Calculated properties

According to r2SCAN+rVV10, amorphous Ge$_{0.13}$Se$_{0.57}$S$_{0.3}$ (remark: a learned potential made the glass) has a vibrational entropy S$_{vib}$ at 300 K of 4.69 k_B per atom and a zero-point energy per atom of 31.9 meV atom⁻¹.